SrS₃ (No. 41), holes by r2SCAN + SOC => Seebeck coefficient at 900 K (doping 1e+18 per cm³) 600 μV/K, Seebeck coefficient at 900 K (doping 1e+19 per cm³) 405 μV/K, Seebeck coefficient at 900 K (doping 1e+20 per cm³) 216 μV/K, Seebeck coefficient at 900 K (doping 1e+21 per cm³) 74 μV/K
CaCu₂F₈ (No. 97), holes by HSE06 + SOC (remark: The holes are so heavy that they may hop rather than move in bands, which the calculation assumes) => Seebeck coefficient at 900 K (doping 1e+18 per cm³) 880 μV/K, Seebeck coefficient at 900 K (doping 1e+19 per cm³) 682 μV/K, Seebeck coefficient at 900 K (doping 1e+20 per cm³) 484 μV/K, Seebeck coefficient at 900 K (doping 1e+21 per cm³) 286 μV/K
Sr₃AgSbO₆ (No. 167), electrons by HSE06 + SOC => Seebeck coefficient at 900 K (doping 1e+18 per cm³) -512 μV/K, Seebeck coefficient at 900 K (doping 1e+19 per cm³) -316 μV/K, Seebeck coefficient at 900 K (doping 1e+20 per cm³) -139 μV/K
CaBi2SnO6 (R3), holes by r2SCAN + SOC (remark: The holes are so heavy that they may hop rather than move in bands, which the calculation assumes) => Seebeck coefficient at 900 K (doping 1e+18 per cm³) 862 μV/K, Seebeck coefficient at 900 K (doping 1e+19 per cm³) 664 μV/K, Seebeck coefficient at 900 K (doping 1e+20 per cm³) 465 μV/K, Seebeck coefficient at 900 K (doping 1e+21 per cm³) 268 μV/K
Na₄BeAlSi₄O₁₂Cl (No. 82), electrons by r2SCAN + SOC => Seebeck coefficient at 900 K (doping 1e+18 per cm³) -550 μV/K, Seebeck coefficient at 900 K (doping 1e+19 per cm³) -353 μV/K, Seebeck coefficient at 900 K (doping 1e+20 per cm³) -168 μV/K
MgZn3F8 (Cm), electrons by HSE06 + SOC => Seebeck coefficient at 900 K (doping 1e+18 per cm³) -553 μV/K, Seebeck coefficient at 900 K (doping 1e+19 per cm³) -356 μV/K, Seebeck coefficient at 900 K (doping 1e+20 per cm³) -171 μV/K
Au₂O(SeO₃)₂ (No. 32), holes by r2SCAN + SOC (remark: The undoped crystal's own electrons and holes change the coefficient by 10 μV/K or more up to 10¹⁸ per cm³ at 900 K, and the second set's often at heavier doping and lower temperature too. Those values hang on the gap, and on giving electrons and holes the same relaxation time. r2SCAN usually makes a gap too narrow. HSE06 gives these bands a gap of 3.03 eV; The holes are so heavy that they may hop rather than move in bands, which the calculation assumes) => Seebeck coefficient at 900 K (doping 1e+18 per cm³) 790 μV/K, Seebeck coefficient at 900 K (doping 1e+19 per cm³) 623 μV/K, Seebeck coefficient at 900 K (doping 1e+20 per cm³) 424 μV/K, Seebeck coefficient at 900 K (doping 1e+21 per cm³) 221 μV/K
TaRhSn (F-43m), electrons by HSE06 + SOC => Seebeck coefficient at 900 K (doping 1e+18 per cm³) -638 μV/K, Seebeck coefficient at 900 K (doping 1e+19 per cm³) -441 μV/K, Seebeck coefficient at 900 K (doping 1e+20 per cm³) -253 μV/K, Seebeck coefficient at 900 K (doping 1e+21 per cm³) -124 μV/K
ordered Mg₀.₂₅Cd₀.₇₅S (No. 215), electrons by HSE06 + SOC => Seebeck coefficient at 900 K (doping 1e+18 per cm³) -437 μV/K, Seebeck coefficient at 900 K (doping 1e+19 per cm³) -245 μV/K, Seebeck coefficient at 900 K (doping 1e+20 per cm³) -91 μV/K
gamma-MgAgSb, holes by HSE06 + SOC => Seebeck coefficient at 900 K (doping 1e+18 per cm³) -1 μV/K, Seebeck coefficient at 900 K (doping 1e+19 per cm³) -1 μV/K, Seebeck coefficient at 900 K (doping 1e+20 per cm³) 1 μV/K, Seebeck coefficient at 900 K (doping 1e+21 per cm³) 19 μV/K
Ca₂Ga₂O₅ (No. 46), electrons by HSE06 + SOC => Seebeck coefficient at 900 K (doping 1e+18 per cm³) -496 μV/K, Seebeck coefficient at 900 K (doping 1e+19 per cm³) -300 μV/K, Seebeck coefficient at 900 K (doping 1e+20 per cm³) -126 μV/K
BaCuScTeSe₂ (No. 63), electrons by r2SCAN + SOC (remark: The undoped crystal's own electrons and holes change the coefficient by 10 μV/K or more up to 10¹⁸ per cm³ at 600 K and up to 10¹⁹ at 900 K, and the second set's often at heavier doping and lower temperature too. Those values, of which some even have their sign reversed, hang on the gap, and on giving electrons and holes the same relaxation time. r2SCAN usually makes a gap too narrow. HSE06 gives these bands a gap of 0.93 eV) => Seebeck coefficient at 900 K (doping 1e+18 per cm³) 21 μV/K, Seebeck coefficient at 900 K (doping 1e+19 per cm³) -276 μV/K, Seebeck coefficient at 900 K (doping 1e+20 per cm³) -242 μV/K, Seebeck coefficient at 900 K (doping 1e+21 per cm³) -93 μV/K